Computed values

r2SCAN meta-GGA gives tetragonal CuAlGeSe4 (space group I-4) a powder d of 38.1 pm/V, a largest d with pump and harmonic polarised alike of 52.0 pm/V and a Miller ratio of 0.099 pm/V. r2SCAN meta-GGA gives CaB2C6 (space group Fmm2) a powder d of 357 pm/V, a largest d with pump and harmonic polarised alike of 551 pm/V and a Miller ratio of 0.469 pm/V.